Simulation summary

Crystal & Symmetry & Theory & Calculated band gap [eV] \\
\hline
CuHg2AlS4 & I-42m, #121 & DD-RSH-CAM with spin-orbit coupling & 1.83 \\
Tl2(SeH)Cl & P21/m & HSE & 1.98 \\